Simulation summary

compound & symmetry & theory & λ$_{dip}$ (reflectance) [nm] & reflectance R(λ$_{dip}$) [%] \\
\hline
Pd2AuSi4 & R-3m & DFT-r2SCAN & 440 & 49 \\